When CoKO2 (space group Pna21, orthorhombic) is calculated with r2SCAN+U, the unit-cell volume (16 atoms) is 244.8 Å³.

When Sc5In3 (space group P4/mmm) is calculated with PBEsol, the unit-cell volume is 177.7 Å³ and the number of atoms in the cell is 8.

We ran PBEsol on WIr5Al4 (space group P4/mmm) and found that its unit-cell volume is 136.1 Å³ and its number of formula units Z is 1.

We ran PBEsol on ErTl (space group Pm-3m) and found that its unit-cell volume is 53.26 Å³ and its number of atoms in the cell is 2.

We ran PBEsol+D3(BJ) on alpha-caesium tin bromide and found that its unit-cell volume is 185.8 Å³, its number of atoms in the cell is 5 and its volume per atom is 37.15 Å³.

When RhTa2Zr2 (space group I4/mmm, tetragonal) is calculated with r2SCAN, the unit-cell volume (10 atoms) is 186.9 Å³ and the volume per atom is 18.69 Å³.

When RbHf4B2BiSe2 (space group P63/mmc) is calculated with r2SCAN+rVV10, the unit-cell volume is 403.4 Å³ and the number of formula units Z is 2.

We ran r2SCAN on C3Si5 (space group P-43m, cubic) and found that its unit-cell volume (8 atoms) is 100.2 Å³ and its volume per atom is 12.52 Å³.

We ran r2SCAN on Pd2Pt3Rh (space group P4/mmm, tetragonal) and found that its unit-cell volume is 89.70 Å³, its number of atoms in the cell is 6 and its volume per atom is 14.95 Å³.

We ran r2SCAN on Hf2NbPt (space group Fm-3m, cubic) and found that its unit-cell volume (16 atoms) is 293.1 Å³.

When InSn (space group I41/amd, tetragonal) is calculated with PET-MAD-S 1.6 (machine-learned potential), the unit-cell volume is 212.5 Å³ and the number of atoms in the cell is 8.

When AcCs4O4 (space group C2/m, monoclinic) is calculated with r2SCAN+rVV10, the unit-cell volume (Z = 2) is 463.3 Å³ and the volume per atom is 25.74 Å³.